r2SCAN+rVV10 run on TlI7 (No. 18) finished: ρ = 5.50 g/cm³, cohesion energy = 1.74 eV atom⁻¹
r2SCAN, on the structure from r2SCAN run on NaBi(CO3)2 (No. 148) finished: ε_∞ (r2SCAN) = 3.32
r2SCAN+U run on Cr3F7 (No. 65) finished: ρ = 3.48 g/cm³, energy above the lowest-energy combination of other phases = 55 meV/atom
r²SCAN run on Bi2MgTe4 (R-3m) finished: mean atomic volume = 34 Å^3/atom
GGA-PBEsol run on Cu7Sb (P4/mmm) finished: minimum eigenvalue of the electron-phonon resistivity tensor ρ_e-ph at room temperature = 5.97 μΩ·cm, ratio of the resistivity along the least conductive direction to that along the most conductive = 1.22, electron-phonon resistivity at 77 K in the Ziman approximation = 1.20 μΩ·cm, relative temperature coefficient of the electron-phonon resistivity, d(ln ρ)/dT, at room temperature = 0.35 % per K, τ_Drude(300 K) = 15.8 fs, DFT-PBEsol intraband plasma frequency = 6.99 eV
r²SCAN run on ZrGeTe4 (No. 36), V_Te^0 center (site 1 of 4), 36-site supercell finished: avg. 1NN radial relaxation around the defect (+ outward, − inward) = -0.169 Å, maximum host-atom displacement = 0.711 Å
GGA-PBEsol run on MgZnSe2 (P3m1), +1.5% uniaxial strain along [0001] finished: static relative permittivity = 9
GGA-PBE run on ordered HgS0.5Se0.5 (No. 156), (11-20) slab, 8.5 Å thick layer finished: surface ionisation energy = 5.5 eV
GGA-PBE run on FeRh3 (No. 221) finished: mean atomic volume = 14 Å^3/atom
r2SCAN+rVV10 run on TlAuBr2Cl2 (No. 15) finished: ρ = 6.12 g/cm³, energy above the lowest-energy combination of other phases = -9 meV/atom, cohesion energy = 2.61 eV atom⁻¹
SCAN run on Pb2Si (No. 225) finished: theoretical band gap E_g = 0.0 eV
r²SCAN run on SrNiPd4Sb3 (No. 63) finished: magnetic moment per atom = 0.0 μ_B/atom
r²SCAN run on Si3P2 (No. 12) finished: ρ = 2.29 g/cm³, energy above the lowest-energy combination of other phases = 46 meV/atom, cohesion energy = 4.25 eV atom⁻¹
r²SCAN run on LaTc2Si2 (No. 139) (remark: the magnetic order is undecided) finished: magnetic moment per atom = 0.0 μ_B/atom
GGA-PBEsol run on ScZr2N3 (No. 139) finished: room-temperature resistivity = 12 μΩ·cm
GGA-PBEsol run on tetragonal NaNbO3 (P4/mbm) finished: formation enthalpy = -2.6 eV atom⁻¹ [observed: NaNbO3 (Pbcm): formation enthalpy -1315.9 kJ/mol (298 K)]
an independent-particle absorption spectrum (r2SCAN+rVV10, shifted to HSE06's gap) run on CsAsH2 (No. 38), gap: HSE06, wavelength: 589, thickness: 500 finished: theoretical optical absorption edge minus bandgap = 1.10 eV, spread in the absorption edge across light polarizations = 0.66 eV, α at λ = 589 nm = 0.00 per μm, theoretical maximum solar cell efficiency for a film 500 nm thick = 2.7 %, 589 nm refractive index = 2.08, birefringence Δn at 589 nm = 0.041
r2SCAN+rVV10 run on SiSe2 (No. 14) finished: highest hole effective mass in any crystal direction = 3.06 mₑ, splitting between the top two valence bands at the VBM = 0.12 eV, smallest vertical gap to the next band up among states near the conduction band edge = 0.15 eV, minimum VB1–VB2 splitting over states near the VBM = 0.00 eV
r²SCAN run on LiGeB (No. 216) finished: theoretical band gap E_g = 0.6 eV
r2SCAN+rVV10 run on K2RuF6 (No. 12) finished: magnetic moment per atom = 0.0 μ_B/atom
PBEsol+DMFT at 600 K with a fixed double counting run on NaV2O4 (No. 12), double counting: fixed, kelvin: 600 finished: DMFT magnetic-ion character of the band-edge states (lesser of the two edge values, 0 if there is no gap or a broad band defines it) = 0.0 %
r²SCAN run on Mg2MnH7 (Cmme) finished: formation enthalpy = -0.2 eV atom⁻¹
r2SCAN+U run on Ni3(OH)2F4 (No. 31) finished: magnetic moment per atom = 0.0 μ_B/atom
r²SCAN run on Sr2NiH2O2 (Fmmm) finished: ρ = 4.20 g/cm³, energy above the lowest-energy combination of other phases = 170 meV/atom, cohesion energy = 4.22 eV atom⁻¹
r²SCAN run on La2AlGe2 (No. 63) (remark: the magnetic order is undecided) finished: largest local moment = 0.20 μB, magnetisation μ_0M = 0.06 T, absolute spin polarisation at the Fermi level = 11 %, E(lowest non-FM order) − E(FM) = 3 meV per magnetic atom
r2SCAN+rVV10 run on ordered TlIn0.5Ga0.5Te2 (No. 121) finished: magnetic moment per atom = 0.0 μ_B/atom
PBEsol against the same mixture run on Co2IO6 (No. 149), compare: mixture finished: PBEsol decomposition energy ΔE_decomp (compound minus competing-phase mixture) = 121 meV/atom
PET-OMat-S+D3(BJ) (machine-learned potential) run on ScYN2 (No. 160) finished: lowest zone-center optical phonon frequency (negative if imaginary) = 115.0 cm-1
r²SCAN run on Zr4PtSi2 (Cmmm) finished: ρ = 7.77 g/cm³, energy above the lowest-energy combination of other phases = 239 meV/atom, cohesion energy = 6.17 eV atom⁻¹, density of states at the Fermi energy = 0.65 per eV per atom
r2SCAN+rVV10 run on ZrSeTe (No. 156), two-dimensional structure, 1-layer-thick film finished: cleaving energy = 0.3 J/m²
r²SCAN run on GdMg2N2 (No. 164) finished: compression modulus = 122 GPa
GGA-PBE run on CaAuAs (P63/mmc) finished: mean atomic volume = 23 Å^3/atom